DFT (r2SCAN) run on Au₈In₄Al₇ [Pm] finished: calculated density = 9.39 g/cm3, formation energy with respect to competing phases = 62 meV atom⁻¹, cohesive energy Ec = 3.60 eV/atom, DOS at the Fermi level = 0.38 per eV per atom
PET-OMAD-S+D3(BJ) (machine-learned potential) run on YIn₂N₃ [Immm] finished: volume = 12.8 A^3/atom
r2SCAN+rVV10 run on HgMn₂Te₂ [I4/mmm] finished: largest local moment = 4.18 μ_B, Js = 0.00 T, energy of the lowest non-ferromagnetic order relative to the ferromagnetic state = -337.9 meV per magnetic atom
r2SCAN+rVV10 run on Hg₉O₂ [C2/m] finished: flat-surface solar absorptance = 31 %, localised surface plasmon Q factor (−ε1/ε2) for 633 nm light = 0.89, reflectivity at 633 nm = 67 %, visible light transmittance of a film 10 nm thick = 30 %, difference in reflectivity between polarization directions at a wavelength of 633 nm = 17 points, intermediate principal plasma energy normalized to the largest = 1